| crystal | symmetry | case | functional | result |
|---|---|---|---|---|
| monoclinic Co1 Ir1 La2 O6 | P21/c, No. 14 | (010) facet, terminated by half a plane of O, with half a plane of O and La beneath | DFT (r2SCAN) | outer atoms move out from slab middle (O) -0.21 Å |
| Fr2AgBiI6 | Fm-3m | - | r²SCAN+rVV10 | nearest neighbours (Ag–I) 2.96 Å; nearest neighbours (Bi–I) 3.06 Å; nearest neighbours (Fr–I) 4.26 Å |